formula, symmetry, system, theory, result
AcTiO3Cl, C2/m, -, r2SCAN meta-GGA, energy separation ΔE to the next valence band 0.03 eV
NiPt2Ta, "I4/mmm, #139", -, r2SCAN meta-GGA, "density of states N(E) averaged over approximately EF ± 0.2 eV 0.402 states/eV per atom; mean Fermi speed 5.047 10⁵ m/s; ħω_p (directional average) 4.588 eV; bare in-plane plasma frequency ωp,ab 4.375 eV; bare c-axis plasma frequency ωp,c 4.986 eV; ρ × λ (directional average) 13.24 10⁻¹⁶ Ω m²"
CdMg2O3(0 1 0), "Cc, #9", t_film = 15.1 Å, GGA-PBEsol, E_vac − E_CBM 3.97 eV
Ba3MgLa3Se8, R-3m, "neutral Mg-on-Se antisite (5-fold site), 30-atom cell", GGA-PBEsol, density of states N(E) averaged over approximately EF ± 0.4 eV 0.351 states/eV per atom